DFT results

Ca$_{2}$Pt$_{3}$O$_{8}$ (C2/m, #12) | r²SCAN | cohesive energy with spin-orbit coupling 4.80 eV/atom
La$_{2}$CoIrO$_{6}$ (P2$_{1}$/c, #14) | r²SCAN | cohesive energy with spin-orbit coupling 6.00 eV/atom
Li2Pt3S4 (P21/c) | r²SCAN | cohesive energy with spin-orbit coupling 4.17 eV/atom
KLiHfCl$_{6}$ (P-31c, #163) | r²SCAN+rVV10 | cohesive energy with spin-orbit coupling 4.07 eV/atom